DFT results

Compound & Symmetry & Method & States at the Fermi level [per eV per atom] \\
\hline
Ca3La2Rh2 & C2/m & DFT (r2SCAN) & 0.46 \\
As₂CuGd₂O₂Zn & No. 115 & DFT (r2SCAN) & 0.17 \\
VFe3Si2 & P-3m1 & DFT (r2SCAN) & 0.25 \\
PdTe₂ & No. 36 & r²SCAN+rVV10 & 0.45 \\